First-principles data

Task: estimate the r2SCAN result for CaCu4Al (Cmmm) (element: Ca).
Answer: field gradient Vzz at Ca 2.15 10²¹ V/m², asymmetry η of the gradient at Ca 0.28, quadrupole coupling of ⁴³Ca 2.12 MHz and frequency of ⁴³Ca's highest NQR line 0.45 MHz